Calculated properties

Hg4STe3 (space group P3m1); PET-OMat-S (machine-learned potential); formation energy: -0.1 eV/atom